CuIn₃P₂S₂ (P4̄m2) by r²SCAN → Cu 3d electron count per atom (filled states) 9.8, copper 3d band centre (filled states only, valence band top at zero) -1.45 eV, In 5s electron count per atom (filled states) 1.0, indium 5s band centre (filled states only, valence band top at zero) -6.79 eV, In 5p electron count per atom (filled states) 1.6, P 3p electron count per atom (filled states) 3.9
LaNiRhGe₂ (P4/nmm) by r²SCAN → avg. Bader charge (La) 1.56 e, avg. Bader charge (Ni) -0.52 e, avg. Bader charge (Rh) -0.63 e, avg. Bader charge (Ge) -0.21 e